DFT results

1. yttrium hexaboride (Pm-3m): PBEsol volume of the unit cell (7 atoms) 67.70 Å³
2. V3Nb5 (P4/mmm): r2SCAN+rVV10+SOC unit cell volume 129.2 Å³, number of atoms in the cell 8
3. ZrSnTe4 (P3m1): r2SCAN+D3(BJ) cell volume V (Z = 1) 193.5 Å³, volume per atom 32.25 Å³
4. ZrTi3N2 (Imma): PBEsol unit cell volume 311.3 Å³, number of formula units Z 4
5. Al8AsP3Sb4 (I-4m2): PET-MAD-S 1.6 (machine-learned potential) volume of the conventional unit cell 802.2 Å³, number of formula units Z 2
6. TiI2Cl (Amm2): r2SCAN+U+rVV10 unit cell volume (16 atoms) 545.3 Å³
7. Co2RuPdCu3 (Fmm2): MACE-MPA-0 (machine-learned potential) cell volume V (28 atoms) 351.0 Å³, volume per atom 12.53 Å³
8. Sm2Fe5Co12C (C2/m): PBE unit cell volume 507.6 Å³, number of formula units Z 2, volume per atom 12.69 Å³
9. InGa2Al (Pmmm): PBEsol volume of the unit cell (4 atoms) 78.25 Å³
10. LaSb (P63/mmc): PBEsol cell volume 139.3 Å³, number of atoms in the cell 4
11. LaNiN3 (C2/m): r²SCAN unit cell volume 320.4 Å³, number of formula units Z 4
12. NbWS4 (P2/m): rVV10 conventional cell volume (6 atoms) 114.7 Å³, volume per atom 19.11 Å³
13. Tl4AgBr4F (Immm): HSE06+D3 volume of the unit cell (Z = 2) 613.2 Å³
14. Ti4NiAu3 (P4/mmm): MACE-MPA-0 (machine-learned potential) volume of the unit cell (8 atoms) 130.0 Å³
15. Cd2ScN (R-3m): r²SCAN volume of the conventional unit cell (hexagonal axes, 12 atoms) 222.4 Å³, volume per atom 18.54 Å³
16. InGaAlN3 (P3m1): r²SCAN cell volume 74.53 Å³, number of formula units Z 1
17. RbAlSi (P-6m2): HSE06 unit-cell volume 91.07 Å³, number of formula units Z 1
18. K4LiCuAsSb (Cm): PBEsol+D3 unit cell volume 469.0 Å³, number of formula units Z 2
19. Cs3Sr2PaTe6 (C2/m): r2SCAN+rVV10 conventional cell volume 1015 Å³, number of formula units Z 2
20. La2Sc2Si2N (I4/mmm): MS-PBEl conventional cell volume (Z = 2) 309.4 Å³, volume per atom 22.10 Å³
21. CdHgSe2 (R-3m): r²SCAN volume of the conventional unit cell (hexagonal axes) 280.6 Å³, number of atoms in the cell 12
22. MgTiTaCuAl4 (Pmm2): r²SCAN cell volume 124.6 Å³, number of atoms in the cell 8
23. VMo3Si8 (P4/mmm): r²SCAN volume of the conventional unit cell (12 atoms) 158.0 Å³, volume per atom 13.17 Å³
24. monoclinic dicopper tin trisulfide: LDA unit cell volume 454.4 Å³, number of atoms in the cell 24